{"compound": "tetragonal Al₄Ru₅Nb", "space_group": "P4/mmm, tetragonal", "method": "r2SCAN meta-GGA", "ρ_calc [g/cm³]": 8.468, "average nearest-neighbour interatomic distance [Å]": 2.603, "a [Å]": 3.043, "c-axis lattice parameter [Å]": 14.96, "mean Nb-site bond distance (CN = 8) [Å]": 2.653}
{"compound": "monoclinic V₃CaO₆", "space_group": "P2₁/c, monoclinic", "method": "r2SCAN+U", "ρ_calc [g/cm³]": 4.45, "formation energy with respect to competing phases [meV atom⁻¹]": 2}
{"compound": "DyNi4In6", "space_group": "I-42m", "method": "r2SCAN meta-GGA", "ρ_calc [g/cm³]": 8.65, "formation energy with respect to competing phases [meV atom⁻¹]": -5, "N(EF) [per eV per atom]": 0.28}
{"compound": "monoclinic Fr₂KC₂O₆", "space_group": "C2/m, monoclinic", "method": "r2SCAN meta-GGA", "ρ_calc [g/cm³]": 4.85}